DFT results

r²SCAN+U+rVV10 run on monoclinic ZnVCl4 (P2/m) finished: net magnetic moment = 0.00 μB/formula unit
r²SCAN+rVV10 run on tetragonal ZnCrO4 (I-4) finished: net magnetic moment = 0.00 μB/formula unit